* Ba2GaTaO6 (Fm-3m), electrons: r²SCAN with spin–orbit coupling thermopower at 900 K for a doping level of 1e+18 cm⁻³ -813 μV K⁻¹, thermopower at 900 K for a doping level of 1e+19 cm⁻³ -615 μV K⁻¹, thermopower at 900 K for a doping level of 1e+20 cm⁻³ -417 μV K⁻¹, thermopower at 900 K for a doping level of 1e+21 cm⁻³ -224 μV K⁻¹
* Sr3B2S6 (C2/c), free holes: r²SCAN with spin–orbit coupling thermopower at 900 K for a doping level of 1e+18 cm⁻³ 734 μV K⁻¹, thermopower at 900 K for a doping level of 1e+19 cm⁻³ 535 μV K⁻¹, thermopower at 900 K for a doping level of 1e+20 cm⁻³ 337 μV K⁻¹, thermopower at 900 K for a doping level of 1e+21 cm⁻³ 141 μV K⁻¹
* Ca2LaAgSe4 (P2/m), free holes: r²SCAN with spin–orbit coupling (remark: The undoped crystal's own electrons and holes change the coefficient by 10 μV/K or more up to 10¹⁸ per cm³ at 900 K, and the second set's often at heavier doping and lower temperature too. Those values hang on the gap, and on giving electrons and holes the same relaxation time. r2SCAN usually makes a gap too narrow. HSE06 gives these bands a gap of 1.75 eV) thermopower at 900 K for a doping level of 1e+18 cm⁻³ 747 μV K⁻¹, thermopower at 900 K for a doping level of 1e+19 cm⁻³ 576 μV K⁻¹, thermopower at 900 K for a doping level of 1e+20 cm⁻³ 379 μV K⁻¹, thermopower at 900 K for a doping level of 1e+21 cm⁻³ 186 μV K⁻¹
* Ba2Pt3O8 (C2/m), free holes: r²SCAN with spin–orbit coupling (remark: The undoped crystal's own electrons and holes change the coefficient by 10 μV/K or more up to 10¹⁸ per cm³ at 900 K, and the second set's often at heavier doping and lower temperature too. Those values hang on the gap, and on giving electrons and holes the same relaxation time. r2SCAN usually makes a gap too narrow. HSE06 gives these bands a gap of 2.56 eV) thermopower at 900 K for a doping level of 1e+18 cm⁻³ 618 μV K⁻¹, thermopower at 900 K for a doping level of 1e+19 cm⁻³ 538 μV K⁻¹, thermopower at 900 K for a doping level of 1e+20 cm⁻³ 341 μV K⁻¹, thermopower at 900 K for a doping level of 1e+21 cm⁻³ 144 μV K⁻¹